Calculated properties

GeCoSi (Pnma, No. 62)
functional: PBEsol+DMFT
Sommerfeld coefficient γ: 4.155 mJ/(mol K²)

TaTiNb4Ge4 (P4/m), +2.25% biaxial strain in the (110) plane, other dimensions held
functional: PBEsol+DMFT
Sommerfeld coefficient γ: 15.80 mJ/(mol K²)

LaMgAuGa2 (Imm2, No. 44)
functional: r2SCAN
energy above the convex hull: 40 meV atom⁻¹
cohesion energy: 3.64 eV/atom
total DOS at the Fermi energy: 0.41 per eV per atom
unenhanced Sommerfeld coefficient γ: 4.75 mJ/(mol K²)
volumetric mass density: 7.72 g/cc
formation energy per atom including spin-orbit coupling: -0.709 eV/atom

ZrSnPt6 (Fm-3m, No. 225)
functional: PBEsol
linear CTE α_avg (300 K): 9.815 ×10⁻⁶ K⁻¹
overall Grueneisen parameter (T = 300 K): 2.809
constant-pressure heat capacity (Cp) at room temperature: 199.52 J/(mol K)
standard entropy at 298.15 K: 325.60 J/(mol K)

AgIn (P2_1/m, No. 11)
functional: r2SCAN
energy above the convex hull: 41 meV atom⁻¹
cohesion energy: 2.65 eV/atom
total DOS at the Fermi energy: 0.27 per eV per atom
unenhanced Sommerfeld coefficient γ: 1.30 mJ/(mol K²)
volumetric mass density: 8.83 g/cc

Nb2AlC MAX phase (P6_3/mmc, No. 194), +3.6% axial strain in the [11-20] direction
functional: PBEsol+DMFT
Sommerfeld coefficient γ: 4.428 mJ/(mol K²)
lab value: unstrained Nb2AlC (MAX phase, P63/mmc): Sommerfeld coefficient 6 mJ/(mol K²) (low-temperature heat capacity)

Ni9Zn2Sb (P4/mmm, No. 123)
functional: r2SCAN
energy above the convex hull: 21 meV atom⁻¹
cohesion energy: 4.05 eV/atom
total DOS at the Fermi energy: 0.57 per eV per atom
unenhanced Sommerfeld coefficient γ: 16.0 mJ/(mol K²)
volumetric mass density: 9.36 g/cc
formation energy per atom including spin-orbit coupling: -0.106 eV/atom

Na2Cr2PaS6 (C2/m)
functional: r2SCAN
energy above the convex hull: 27 meV atom⁻¹
cohesion energy: 4.44 eV/atom
total DOS at the Fermi energy: 0.39 per eV per atom
unenhanced Sommerfeld coefficient γ: 10.0 mJ/(mol K²)
volumetric mass density: 4.05 g/cc
formation energy per atom including spin-orbit coupling: -1.429 eV/atom

Cr3N (P6_322, No. 182)
functional: PBEsol+DMFT
Sommerfeld coefficient γ: 12.116 mJ/(mol K²)

SnPb2SiO8 (C2/m)
functional: PBEsol
lowest optical phonon frequency at Γ (imaginary shown as negative): 65.01 cm⁻¹
linear CTE α_avg (300 K): 6.002 ×10⁻⁶ K⁻¹
overall Grueneisen parameter (T = 300 K): 1.097
constant-pressure heat capacity (Cp) at room temperature: 229.3 J/(mol K)
standard entropy at 298.15 K: 235.7 J/(mol K)

Y2B3C2 (Cmmm, No. 65)
functional: r2SCAN
constant-volume heat capacity at 50 K: 11.9 J/(mol K)
constant-volume heat capacity at 100 K: 42.0 J/(mol K)
constant-volume heat capacity at 200 K: 91.0 J/(mol K)
constant-volume heat capacity at 298 K: 119.0 J/(mol K)
constant-volume heat capacity at 600 K: 152.6 J/(mol K)
constant-volume heat capacity at 1000 K: 165.2 J/(mol K)

NiPdPtGa (F-43m, No. 216)
functional: r2SCAN
energy above the convex hull: 69 meV atom⁻¹
cohesion energy: 4.73 eV/atom
total DOS at the Fermi energy: 0.60 per eV per atom
unenhanced Sommerfeld coefficient γ: 5.68 mJ/(mol K²)
volumetric mass density: 13.12 g/cc
formation energy per atom including spin-orbit coupling: -0.400 eV/atom

Na3NpO4(OH)2·2H2O (P2_1/c, No. 14)
functional: r2SCAN
constant-volume heat capacity at 50 K: 59 J/(mol K)
constant-volume heat capacity at 100 K: 139 J/(mol K)
constant-volume heat capacity at 200 K: 227 J/(mol K)
constant-volume heat capacity at 298 K: 277 J/(mol K)
constant-volume heat capacity at 600 K: 349 J/(mol K)
constant-volume heat capacity at 1000 K: 387 J/(mol K)

Sc3CoCu2 (P4/mmm, No. 123), (101) surface plane, 9.0 Å thin film
functional: PBEsol+DMFT
Sommerfeld coefficient γ: 14.574 mJ/(mol K²)

Y3Ge5 (Fdd2, No. 43)
functional: r2SCAN
energy above the convex hull: 0.0 meV atom⁻¹
cohesion energy: 4.74 eV/atom
total DOS at the Fermi energy: 0.35 per eV per atom
unenhanced Sommerfeld coefficient γ: 6.72 mJ/(mol K²)
volumetric mass density: 6.08 g/cc

LiMgPb2 (P4/mmm, No. 123)
functional: r2SCAN
energy above the convex hull: 16 meV atom⁻¹
cohesion energy: 2.44 eV/atom
total DOS at the Fermi energy: 0.32 per eV per atom
unenhanced Sommerfeld coefficient γ: 3.08 mJ/(mol K²)
volumetric mass density: 7.68 g/cc
formation energy per atom including spin-orbit coupling: -0.217 eV/atom